At the PBE+D3(BJ) level, Al$_{4}$Te$_{2}$SeS [P3m1, #156] shows a unit-cell volume (8 atoms) of 212.5 Å³.

According to hybrid DFT (HSE06), Ba$_{2}$Bi$_{2}$TiNb$_{2}$O$_{12}$ [R$\bar{3}$m, #166] has a unit-cell volume (hexagonal axes, 57 atoms) of 815.7 Å³.

According to DFT-PBEsol, CdLa$_{2}$VO$_{6}$ [R$\bar{3}$, #148] has a unit-cell volume (hexagonal axes) of 387.8 Å³ and a number of formula units Z of 3.

According to DFT (LDA), AlBAs$_{2}$ [P$\bar{6}$m2, #187] has a unit-cell volume of 278.0 Å³, a number of atoms in the cell of 16 and a volume per atom of 17.37 Å³.

At the DFT (r2SCAN) level, TlPb3Se4 [Pm-3m] shows a unit-cell volume of 232.2 Å³, a number of atoms in the cell of 8 and a volume per atom of 29.03 Å³.

At the rev-vdW-DF2 level, Ba$_{2}$YCu$_{2}$Si$_{2}$ [R$\bar{3}$m, #166] shows a unit-cell volume (hexagonal axes) of 579.0 Å³, a number of atoms in the cell of 21 and a volume per atom of 27.57 Å³.

At the DFT-PBEsol level, K$_{2}$PbSnSb$_{2}$ [P3m1, #156] shows a unit-cell volume of 219.0 Å³ and a number of formula units Z of 1.

At the DFT (r2SCAN) level, CuSi$_{4}$P$_{3}$ [Amm2, #38] shows a unit-cell volume of 294.7 Å³ and a number of formula units Z of 2.